* orthorhombic C4N4Te in P212121: the Bethe-Salpeter equation (on r2SCAN's bands) BSE binding energy of the lowest singlet exciton 1.010 eV, energy offset ΔE of the lowest optically bright exciton from the lowest singlet state 347 meV, energy of the first non-dark singlet exciton relative to the lowest singlet 47 meV, total oscillator strength of the lowest bright exciton 0.36 per nm³, lowest bright exciton oscillator strength for optimally polarised light 1.1 per nm³, singlet–triplet energy gap ΔEST 969.1 meV
* rhombohedral TiK2Si3O9 in R3: the Bethe-Salpeter equation (on r2SCAN's bands) BSE binding energy of the lowest singlet exciton 2.170 eV, singlet–triplet energy gap ΔEST 218.8 meV, lowest bright exciton oscillator strength for optimally polarised light 0.2 per nm³, total oscillator strength of the lowest bright exciton 0.17 per nm³, energy of the first non-dark singlet exciton relative to the lowest singlet 22 meV, energy offset ΔE of the lowest optically bright exciton from the lowest singlet state 137 meV